compound; space group; theory; monolayer strain on release from the crystal [%]; center-to-center distance between adjacent layers in the bulk [Å]; shortest interatomic distance between layers [Å]
FeBaC; P4/nmm; r²SCAN+rVV10; -0.6; 9.58; 4.92
PtTe; R3̄m; r²SCAN+rVV10; -1.1; 6.74; 3.61
GdBiO2Br2; P4mm; r²SCAN+rVV10; -0.6; 8.02; 3.72
GaCuCaBa; R3m; r²SCAN+rVV10; 0.5; 7.73; 4.54